Computed values

PBEsol run on MgPdSn (F-43m), wavelength: 633, thickness: 10 finished: redness a* = 1, yellowness b* = 57, chroma C* = 57, share of sunlight that a flat surface absorbs = 23 %, transmittance of daylight through a film 10 nm thick = 72 %, width of the hyperbolic range of photon energy = 0.00 eV